With DFT (r2SCAN), we obtain for CuIr2O5 in Pmma a magnetic moment of 0.02 μ_B/atom.

Calculations on MoTc<sub>6</sub>C in P3m1, #156 with DFT (r2SCAN) yield a magnetic moment of 0.00 μ_B/atom.

Calculations on EuCuSn<sub>2</sub> in Cmcm, #63 with DFT (r2SCAN) yield a magnetic moment of 0.00 μ_B/atom.

Calculations on NbVO5 in C2/m with DFT (r2SCAN) yield a magnetic moment of 0.00 μ_B/atom.

With r²SCAN-L, we obtain for Ca<sub>3</sub>Mn<sub>2</sub>O<sub>5</sub> in Immm, #71 a magnetic moment of 0.66 μ_B/atom.

With r²SCAN+U, we obtain for Mn<sub>2</sub>(PO<sub>4</sub>)F in C2/c, #15 a magnetic moment of 0.00 μ_B/atom.

Calculations on PbFCl-type NdSF with HSE06+SOC yield a magnetic moment of 0.98 μ_B/atom.

With r²SCAN+U+rVV10, we obtain for Li<sub>2</sub>PbMnBr<sub>6</sub> in R3, #146 a magnetic moment of 0.00 μ_B/atom.

Calculations on NiTiF<sub>6</sub> in R-3, #148 with r²SCAN+rVV10 yield a magnetic moment of 0.00 μ_B/atom.

With DFT (r2SCAN), we obtain for CaBi2O6 in P42/mnm a magnetic moment of 0.00 μ_B/atom.

With r²SCAN+U+rVV10, we obtain for Tl<sub>2</sub>AgCuCl<sub>6</sub> in I4/mmm, #139 a magnetic moment of 0.00 μ_B/atom.

Calculations on V<sub>2</sub>Ru<sub>3</sub>Ge in Cmmm, #65 with DFT (r2SCAN) yield a magnetic moment of 0.11 μ_B/atom.

With DFT (r2SCAN), we obtain for BiSc<sub>2</sub>NpO<sub>8</sub> in Cmmm, #65 a magnetic moment of 0.00 μ_B/atom.

Calculations on Ca<sub>3</sub>Cu<sub>6</sub>Zn<sub>2</sub> in Im-3m, #229 with DFT (r2SCAN) yield a magnetic moment of 0.00 μ_B/atom.

With DFT (r2SCAN), we obtain for UNp4S10 in I4/m a magnetic moment of 0.93 μ_B/atom.

With DFT (PBEsol), we obtain for NbCo<sub>3</sub>NiAg in Cm, #8 (Cm configuration, 42% heteroatomic pairs) (remark: doubtful) a magnetic moment of 0.29 μ_B/atom.

With DFT (r2SCAN), we obtain for MoMnGa<sub>8</sub> in Pm-3m, #221 a magnetic moment of 0.07 μ_B/atom.

With DFT (r2SCAN), we obtain for Ba4Sr in I4/m a magnetic moment of 0.02 μ_B/atom.

Calculations on Rb3Cd2PdF9 in P-3m1 with DFT (r2SCAN) yield a magnetic moment of 0.00 μ_B/atom.

Calculations on Tm<sub>2</sub>Te<sub>5</sub>O<sub>13</sub> in P-1, #2 with r²SCAN+rVV10 (remark: 4f moments left out) yield a magnetic moment of 0.00 μ_B/atom.

Calculations on VMo<sub>2</sub>S<sub>3</sub>Se<sub>3</sub> in P3m1, #156 with HISS (remark: doubtful) yield a magnetic moment of 0.11 μ_B/atom.

With DFT (r2SCAN), we obtain for VPd<sub>3</sub>Pt<sub>2</sub> in Cmmm, #65 a magnetic moment of 0.23 μ_B/atom.

Calculations on Ce<sub>2</sub>Br<sub>5</sub> in P2<sub>1</sub>/m, #11 with r²SCAN+U yield a magnetic moment of 0.43 μ_B/atom.

Calculations on D022 VPd<sub>3</sub> (ε<sub>biax</sub> = -2% in the (001) plane) with AM05+SOC yield a magnetic moment of 0.10 μ_B/atom.